Sc2Co4Ga3 [C2/m]
functional: DFT-r2SCAN
total magnetic moment per formula unit: 0.00 μB

TiAg3 [P63/mmc]
functional: HSE03
remark: other calculations of this phase find no net moment
total magnetic moment per formula unit: 2.01 μB

Ba4Mn4Sn3Ge [I4mm]
functional: DFT-HSE06
remark: not the ground state
total magnetic moment per formula unit: 19.62 μB

ZnTa15Si6N24 [P-62m]
functional: DFT-r2SCAN
total magnetic moment per formula unit: 0.00 μB

Fe3PtPdNi7 [Pmmm]
functional: DFT-r2SCAN
remark: another spin order may be lower
total magnetic moment per formula unit: 15.37 μB

CrCu4In [F-43m]
functional: GAM
remark: another spin order may be lower
total magnetic moment per formula unit: 3.94 μB

Zr3VS8 [R-3m]
functional: PBEsol+SOC
remark: another spin order may be lower
total magnetic moment per formula unit: 1.00 μB

CuSnCl3 [R3c]
functional: DFT-r2SCAN
total magnetic moment per formula unit: 0.00 μB